HfZrTiIn (space group P4/nmm, no. 129)
functional: DFT-r2SCAN
cell volume V: 167.4 Å³
number of atoms in the cell: 8
volume per atom: 20.93 Å³

In2GaVO6 (space group P-6m2, no. 187)
functional: DFT-r2SCAN
cell volume V (Z = 1): 116.3 Å³

Sc3Ru2Ga (space group P4/mmm, no. 123)
functional: r2SCAN+D3(BJ)-ATM
cell volume V (Z = 1): 101.8 Å³

Pd2AgSb (space group Fm-3m, no. 225)
functional: DFT-r2SCAN
cell volume V (16 atoms): 274.2 Å³
volume per atom: 17.14 Å³

ZnF2 (space group R-3m, no. 166)
functional: PET-OMat-S+D3(BJ) (machine-learned potential)
cell volume V (hexagonal axes, Z = 3): 110.3 Å³

HfTiRu2 (space group R-3m)
functional: DFT-r2SCAN
cell volume V (hexagonal axes): 751.7 Å³
number of formula units Z: 12
volume per atom: 15.66 Å³

NaSrAg4 (space group F-43m, no. 216)
functional: DFT-r2SCAN
cell volume V (24 atoms): 536.6 Å³
volume per atom: 22.36 Å³

Co2IrNi3Ga2 (space group P-4m2)
functional: SevenNet-l3i5 (machine-learned potential)
cell volume V: 96.26 Å³
number of atoms in the cell: 8
volume per atom: 12.03 Å³

LiHI (space group Immm, no. 71)
functional: r2SCAN+rVV10
cell volume V: 312.0 Å³
number of atoms in the cell: 12

WMo2CrN4 (space group P3m1, no. 156)
functional: MACE-MPA-0 (machine-learned potential)
cell volume V (Z = 1): 77.42 Å³
volume per atom: 9.677 Å³

SrY2BiSe6 (space group Pc, no. 7)
functional: DFT-r2SCAN
cell volume V: 1129 Å³
number of formula units Z: 4

In2GaBr3 (space group Immm)
functional: r2SCAN+rVV10
cell volume V (12 atoms): 399.2 Å³

RuNiMgGa (space group F-43m, no. 216)
functional: HISS
cell volume V (Z = 4): 208.3 Å³
volume per atom: 13.02 Å³

ZnGa2Se2Te2 (space group P1)
functional: PET-MAD-S 1.6+D3(BJ) (machine-learned potential)
cell volume V: 187.7 Å³
number of formula units Z: 1

EuAuIn2 (space group Cmcm)
functional: DFT-r2SCAN
cell volume V: 392.2 Å³
number of formula units Z: 4
volume per atom: 24.51 Å³

CsYO2 (space group R-3m, no. 166)
functional: DFT (LDA)
cell volume V (hexagonal axes): 208.4 Å³
number of atoms in the cell: 12